Task: estimate the crystal optics for second-harmonic generation (r2SCAN's bands, shifted to HSE06's gap) result for Rb₂ZnGeO₄ (Cmc2₁) (wavelength: 1064).
Answer: walk-off of the best phase-matched direction at 1064 nm 1.5 degrees, birefringence at 1064 nm 0.044 and shortest phase-matched harmonic 365 nm